DFT results

CuMnS<sub>4</sub>Zn<sub>2</sub> (I-42m) | DFT-r2SCAN | D(E<sub>F</sub>): 0.36 per eV per atom
Nb<sub>2</sub>NiS<sub>4</sub>Se (Cmcm) | r²SCAN+rVV10 | D(E<sub>F</sub>): 0.21 per eV per atom
NbMoMn4 (F-43m) | DFT-r2SCAN | D(E<sub>F</sub>): 1.15 per eV per atom
La2CoNi (P21/m) | DFT-r2SCAN | D(E<sub>F</sub>): 0.75 per eV per atom
Sc2Pt (Pnma) | DFT-r2SCAN | D(E<sub>F</sub>): 0.96 per eV per atom
CaPd2Al5 (Immm) | DFT-r2SCAN | D(E<sub>F</sub>): 0.29 per eV per atom
As<sub>2</sub>CaPd<sub>5</sub> (Immm) | DFT-r2SCAN | D(E<sub>F</sub>): 0.64 per eV per atom
AgCaSe<sub>4</sub>Sn<sub>2</sub> (P2/m) | r²SCAN+rVV10 | D(E<sub>F</sub>): 0.22 per eV per atom
ScTiPd4 (Cmcm) | DFT-r2SCAN | D(E<sub>F</sub>): 0.54 per eV per atom
AlCu<sub>5</sub>Pt<sub>4</sub> (P-1) | DFT-r2SCAN | D(E<sub>F</sub>): 0.34 per eV per atom
CaYCuAu (Amm2) | DFT-r2SCAN | D(E<sub>F</sub>): 0.62 per eV per atom
Ag<sub>2</sub>Au<sub>3</sub>In<sub>2</sub> (C2/m) | DFT-r2SCAN | D(E<sub>F</sub>): 0.29 per eV per atom
Ac<sub>2</sub>K<sub>3</sub>O<sub>6</sub>Sr (C2/m) | DFT-r2SCAN | D(E<sub>F</sub>): 0.46 per eV per atom
Sn<sub>3</sub>Ti<sub>12</sub>Zn (Pmmm) | DFT-r2SCAN | D(E<sub>F</sub>): 0.80 per eV per atom
CuLaNiSn<sub>2</sub> (P4/nmm) | DFT-r2SCAN | D(E<sub>F</sub>): 0.42 per eV per atom
Ga<sub>2</sub>In (Imma) | DFT-r2SCAN | D(E<sub>F</sub>): 0.41 per eV per atom
Au<sub>2</sub>BiGe (R3m) | DFT-r2SCAN | D(E<sub>F</sub>): 0.46 per eV per atom
Cu<sub>5</sub>Zn<sub>3</sub> (Cmmm) | DFT-r2SCAN | D(E<sub>F</sub>): 0.27 per eV per atom
Sc4BiAsSe2 (P2/m) | DFT-r2SCAN | D(E<sub>F</sub>): 0.48 per eV per atom
CoIr<sub>12</sub>Ru<sub>3</sub> (P4/mmm) | DFT-r2SCAN | D(E<sub>F</sub>): 0.80 per eV per atom
NiPV (P-62m) | DFT-r2SCAN | D(E<sub>F</sub>): 0.73 per eV per atom
In<sub>3</sub>NiPt<sub>2</sub>Sc<sub>3</sub> (P-62m) | DFT-r2SCAN | D(E<sub>F</sub>): 0.74 per eV per atom
Mg8Pd2In3 (Cmmm) | DFT-r2SCAN | D(E<sub>F</sub>): 0.34 per eV per atom
As<sub>2</sub>FeNiZr<sub>4</sub> (Pm) | DFT-r2SCAN | D(E<sub>F</sub>): 0.56 per eV per atom
Ca<sub>2</sub>Ga<sub>2</sub>In<sub>3</sub> (C2/m) | DFT-r2SCAN | D(E<sub>F</sub>): 0.45 per eV per atom
Cs3Au2Br7 (I4/mmm) | r²SCAN+rVV10 | D(E<sub>F</sub>): 0.13 per eV per atom
Mg<sub>2</sub>MnPd<sub>8</sub> (C2/m) | DFT-r2SCAN | D(E<sub>F</sub>): 0.45 per eV per atom
CuPd<sub>3</sub>Zn (Cmcm) | DFT-r2SCAN | D(E<sub>F</sub>): 0.30 per eV per atom
EuZnGeS4 (Fddd) | DFT-r2SCAN | D(E<sub>F</sub>): 0.43 per eV per atom
Au<sub>2</sub>PdY<sub>3</sub> (P4/mmm) | DFT-r2SCAN | D(E<sub>F</sub>): 0.65 per eV per atom
Al<sub>2</sub>Ir (Cmcm) | DFT-r2SCAN | D(E<sub>F</sub>): 0.17 per eV per atom
CuMgP<sub>4</sub>Sn<sub>2</sub> (I-4) | DFT-r2SCAN | D(E<sub>F</sub>): 0.45 per eV per atom